Calculated properties

crystal & space group & functional & calculated offset of the absorption onset above the band gap [eV] & direct optical absorption onset E_onset at 10 μm⁻¹ [eV] & absorption coefficient at 589 nm from direct transitions [per μm] & ideal solar conversion efficiency of a 0.5 micron thick PV cell without phonon-assisted absorption [%] \\
\hline
Sr4GeSi & No. 166 & r2SCAN shifted to the HSE06 gap & 0.01 & 2.08 & 12 & 24.8 \\